With r2SCAN+rVV10, we obtain for CaY5Bi6 (C2/m, No. 12) a states at Fermi level with spin-orbit coupling of 0.21 per eV per atom.

With r2SCAN+U, we obtain for CuVO3 (C2/c) a density of 4.51 g/cm³ and an energy above competing phases of 49 meV/atom.

With DFT-r2SCAN, we obtain for Ir2NiGe (Fmmm) a mean Bader basin volume (Ir) of 16.1 Å³, a mean Bader basin volume (Ni) of 9.9 Å³ and a mean Bader basin volume (Ge) of 10.7 Å³.

Calculations on In2GaN3 (P-3m1) with PET-OMAD-S (machine-learned potential) yield a shear modulus (Hill average) of 90.60 GPa, a Young's modulus (Hill average) of 233.0 GPa, an elastic constant C11 of 307.6 GPa, an elastic constant C12 of 145.5 GPa, an elastic constant C13 of 89.05 GPa and an elastic constant C33 of 369.2 GPa.

With r2SCAN+rVV10, we obtain for GaPSe2S2 (P1, No. 1) a volume of 24 Å³ per atom.

Calculations on W(110) on WSi2(001) (molybdenum disilicide structure) with r2SCAN+rVV10 yield a work of separation of 5.02 J/m², a work of adhesion (at most twice the metal's surface energy) of 5.02 J/m², a contact angle of 73 degrees and a spacing of 2.02 Å.

Calculations on a Te_Ga center in Ga2TeSe2 (I41md, No. 109) with DD-RSH-CAM (remark: From another starting structure this defect rearranged the whole cell, so a lower form exists, its energies are upper limits, and its levels may be wrong) yield a transition level above valence band (+3/+2) of 0.16 eV, a transition level below conduction band (+3/+2) of 2.79 eV, a transition level above valence band (+2/+1) of 0.28 eV, a transition level below conduction band (+2/+1) of 2.67 eV, a transition level above valence band (+1/0) of 0.95 eV and a transition level below conduction band (+1/0) of 2.00 eV.

With PET-OMAD-S (machine-learned potential), we obtain for Sr2CdPbS4 (P2/m, No. 10) a lowest optical phonon at the zone centre (negative if imaginary) of 48.08 cm⁻¹.

Calculations on the XPS Bi 4f signal of Bi2WO6 (bismuth tungstate) (Aea2, No. 41) (reference: bismuth, in space group 166) with DFT-r2SCAN yield a binding energy from the valence band top of 156.99 eV, a binding energy shift of -0.01 eV, an initial state part of the shift of -1.27 eV and a screening part of the shift of 1.26 eV.

With DFT (LDA), we obtain for Rb2ZrCl6 (rubidium hexachlorozirconate) (R-3, No. 148) (+3.6% biaxial strain in the (11-20) plane, other dimensions held) (remark: doubtful: a control may not isolate what it is meant to, or may not be quite as described) a calculated band gap of 3.4 eV.

Calculations on RbAgInCl6 (C2, No. 5) with DFT-r2SCAN yield a lattice constant a of 6.994 Å, a lattice constant b of 11.10 Å, a lattice constant c of 7.277 Å, a density of 3.071 g/cm³, a mean distance to the nearest neighbour of 2.564 Å and a β of the conventional cell of 94.10 °.

Calculations on a Vac_O center in Sr2Al2O5 (Ima2, No. 46) (site 8c at 0.01 0.75 0.25) with r2SCAN with HSE06 band edges (remark: further charges may be stable) yield a transition level above valence band (+2/+1) of 3.05 eV, a transition level below conduction band (+2/+1) of 1.52 eV, a transition level above valence band (+1/0) of 3.77 eV and a transition level below conduction band (+1/0) of 0.80 eV.

With r2SCAN+SOC, we obtain for CsSbSTe (R3m, No. 160) a hole mass (harmonic mean over directions) of 0.574 m_e.

With DFT-r2SCAN, we obtain for Pt2GeSi2 (P21/m, No. 11) a nearest neighbours (Pt–Si) of 2.38 Å, a nearest neighbours (Si–Si) of 2.39 Å and a nearest neighbours (Pt–Ge) of 2.49 Å.

Calculations on Gd3SbO7 (Cmcm) with DFT-r2SCAN yield a field gradient Vzz (Sb) of 13.4 ×10²¹ V/m², a field gradient's asymmetry (Sb) of 0.32, a quadrupole coupling size (Sb) of 175 MHz and a highest NQR line (Sb) of 51.6 MHz.

Calculations on C5H3CdN5O2 (P21/c, No. 14) with r2SCAN+rVV10 yield a mean Bader basin volume (Cd) of 15.1 Å³, a mean Bader basin volume (C) of 8.4 Å³, a mean Bader basin volume (O) of 15.4 Å³, a mean Bader basin volume (N) of 14.9 Å³ and a mean Bader basin volume (H) of 6.0 Å³.

Calculations on Ca3Pt4Ga2 (C2/m, No. 12) with DFT-r2SCAN yield a permittivity at 633 nm (ε1) of -5.1 and a permittivity at 633 nm (ε2) of 9.4.

Calculations on CuAlP2S6 (R3) with r2SCAN+rVV10 and r2SCAN yield a largest shear thickness coupling k2 of 0.8 %, a largest clamped film e31f of 0.24 C/m² and a largest harvesting figure of 0.62 GPa.

Calculations on MgPt9Sb2 (P4/mmm) with DFT-r2SCAN yield a calculated band gap with spin-orbit coupling of 0.00 eV.

With DFT-r2SCAN, we obtain for the NaLa12Ag3Ge4S28 (01-11) surface (P3, No. 143) (remark: perhaps lowered by a distortion) a surface energy of 0.7 J/m².

Calculations on HfNI (Pmmn) with r2SCAN+rVV10 yield an energy above hull of 0.0 meV/atom, a cohesive energy of 5.99 eV/atom, a density of 7.45 g/cm³ and a formation energy with spin-orbit coupling of -1.670 eV/atom.

With DFT-r2SCAN, we obtain for the LaCuSi (11-24) surface (P63/mmc, No. 194) a surface energy of 1.2 J/m².

With PET-MAD-S 1.6 (machine-learned potential), we obtain for CaOF (C2/m, No. 12) a lowest optical phonon at the zone centre (negative if imaginary) of 142.6 cm⁻¹, a mean lattice thermal conductivity at 300 K of 8.614 W/(m K) and a mean lattice thermal conductivity at 300 K with a single isotope of each element of 8.665 W/(m K).

With r2SCAN+rVV10, we obtain for non-crystalline Ta0.8Hf0.2O2.4 (remark: a learned potential made the glass) a Cahill-Pohl minimum thermal conductivity at 300 K of 0.77 W/(m K), a Cahill-Pohl minimum thermal conductivity at high temperature of 0.83 W/(m K), a longitudinal speed of sound of 4.06 km/s and a transverse speed of sound of 2.22 km/s.